Simulation summary

Cs4Ca3Cl10 (space group I4/mmm) was studied in HSE06, where its calculated energy gap equals 6.65 eV.
Within SevenNet-0 (machine-learned potential), ZrNb3C4 (space group Pm-3m) is found to have a ΔE_f of -0.62 eV/atom.
amorphous Ti55Ba45 oxide was studied in r2SCAN (remark: a learned potential made the glass), where its static relative permittivity ε_r equals 14.9.
AgBi(SeO4)2 (space group I-4) was studied in r2SCAN shifted to the HSE06 gap with spin–orbit coupling, where its refractive index n (λ → ∞) equals 2.12, its high-frequency dielectric constant equals 4.48, its refractive index at 589 nm equals 2.20, its birefringence in the long-wavelength limit equals 0.016, its refractive-index anisotropy at 589 nm equals 0.012 and its Abbe number equals 16.